Computed values

AMSET in r2SCAN with spin-orbit coupling run on CuAu-ordered AlCuSe2, temperature: 300, carriers: holes, doping: 19 finished: mobility of holes at 300 K by AMSET = 46 cm²/(V s), Seebeck coefficient with 10¹⁹ holes per cm³ at 300 K by AMSET = 357 μV/K
AMSET (r2SCAN's bands fitted to HSE06's, with spin-orbit coupling) run on Be4ZnSe5 (space group R3m), temperature: 300, bands: hse06, carriers: holes, doping: 19 finished: mobility of holes at 300 K by AMSET = 119 cm²/(V s), mobility of holes at 300 K by AMSET along the second-best axis = 178 cm²/(V s), share of polar phonons in the pure crystal's scattering of holes at 300 K = 69 %, rate at which polar phonons scatter holes in the pure crystal at 300 K = 17.6 per ps, mobility with 10¹⁹ holes per cm³ at 300 K by AMSET = 59 cm²/(V s), conductivity with 10¹⁹ holes per cm³ at 300 K by AMSET = 94 S/cm